A pair of Mo_Te and Te_Mo antisite defects in 2H-MoTe2 (P63/mmc) (charge: 0) was studied in r2SCAN+rVV10, where its defect formation energy E_form of a closely spaced antisite pair equals 6.06 eV.